Computed values

| Crystal | Symmetry | System | Method | Remark | Magnetization M [μB per atom] |
|---|---|---|---|---|---|
| 1T-VTe₂ | P3̄m1, No. 164 | - | r²SCAN+D3(BJ)+SOC | - | 0.4 |
| monoclinic CrZr₂AsSe₄ | C2/m, No. 12 | - | r²SCAN+rVV10 | the magnetic order is undecided | 0.0 |
| tetragonal Re₂TcO₇ | I4̄m2, No. 119 | - | r²SCAN | - | 0.1 |
| TiSn3O8 | Immm | - | r²SCANh | - | 0.0 |
| monoclinic FeNiSe₄ | P2₁/c, No. 14 | - | BEEF-vdW | - | 0.1 |
| rhombohedral ordered MgMnS₁.₅Te₀.₅ | R3m, No. 160 | using the Mg₂Hg₂S₃Te cell parameters | HSE06 | - | 1.2 |
| CrTh2N3 | Immm | - | PBEsol | - | 0.0 |
| orthorhombic perovskite ScVO₃ | - | - | r²SCAN+U | - | 0.0 |
| cubic Rh₁₂ZnB₆ | Im3̄, No. 204 | - | r²SCAN | - | 0.1 |
| WFe2Be | Fm-3m | - | r²SCAN | the magnetic order is undecided | 0.0 |
| trigonal Ba₅Sn₆O₁₅ | P3̄m1, No. 164 | - | r²SCAN+rVV10 | - | 0.0 |
| K2CdPu3O12 | P-1 | - | r²SCAN+U | - | 0.1 |
| Co3Ni2Ir2 | C2/m | - | r²SCAN | - | 1.3 |
| Rb2CdPuS4 | P2/m | - | r²SCAN+rVV10 | - | 0.5 |
| hexagonal DyCuCd | P6̄2m, No. 189 | - | r²SCAN | 4f moments left out | 0.0 |
| tetragonal Sr₂CuTeO₆ | I4/m, No. 87 | - | r²SCAN | - | 0.0 |
| tetragonal Ca₂FeO₃Br | P4/nmm, No. 129 | - | HSE06+D3(BJ) | not the ground state | 0.7 |
| monoclinic KFeNbTe₃ | P2₁/m, No. 11 | - | r²SCAN+rVV10 | - | 0.3 |
| tetragonal TbAuSb₂ | P4/nmm, No. 129 | - | r²SCAN | 4f moments left out | 0.0 |
| Sr7Bi3O2 | I4/mmm | - | r²SCAN+rVV10 | - | 0.0 |
| tetragonal LaPdGa₆ | P4/mmm, No. 123 | - | r²SCAN | - | 0.0 |
| hexagonal Pr₂Ni₁₂As₇ | P6̄, No. 174 | - | r²SCAN | 4f moments left out | 0.0 |
| tetragonal CaMnPtGe₂ | I4̄m2, No. 119 | - | r²SCAN | - | 0.0 |
| CrB-type HfNi | - | - | r²SCAN | - | 0.0 |
| tetragonal Co₂Ni (110) | I4/mmm, No. 139 | 8.6 Å thin film | optPBE-vdW | - | 1.3 |
| tetragonal Nb₁₇V₆Tc₈O₁₆ | I4/mmm, No. 139 | - | r²SCAN | - | 0.0 |
| monoclinic H₄FeO₂Br₂ | C2/m, No. 12 | - | HLE16 | - | 0.4 |
| monoclinic Ca₃YbSb₃ | Cc, No. 9 | - | r²SCAN+rVV10 | - | 0.0 |
| double perovskite Ba2MnMoO6 | Fm-3m | - | r²SCAN | - | 0.0 |
| triclinic Ag₃AuGa₄Te₈ | P1, No. 1 | - | r²SCAN+rVV10 | - | 0.0 |
| hexagonal La₃AgSnSe₇ | P6₃, No. 173 | - | HSE06 | - | 0.0 |
| orthorhombic AgTe₅ | Cmcm, No. 63 | - | optB86b-vdW | - | 0.0 |